Calculated properties

PBEsol+DMFT predicts that VHf2SSe5 (Cm) (keeping the VPt2SSe5 lattice) has an electronic specific heat coefficient Cel/T of 31.572 mJ/(mol K²).

r2SCAN gives Fe6Al2C (P4/mmm) an energy above the hull (EAH) of 87 meV atom⁻¹, a cohesion energy of 4.83 eV/atom, a D(EF) of 0.42 per eV per atom, an unenhanced Sommerfeld coefficient γ of 8.91 mJ/(mol K²) and a density of 6.41 g cm⁻³.

PBEsol+DMFT predicts that Zr3Rh2PdAl3 (P-62m) has an electronic specific heat coefficient Cel/T of 11.709 mJ/(mol K²).

r2SCAN gives Pt3InB (R-3m) an energy above the hull (EAH) of 0.0 meV atom⁻¹, a cohesion energy of 5.57 eV/atom, a D(EF) of 0.25 per eV per atom, an unenhanced Sommerfeld coefficient γ of 2.95 mJ/(mol K²), a density of 14.72 g cm⁻³ and a SOC-corrected formation energy of -0.406 eV/atom.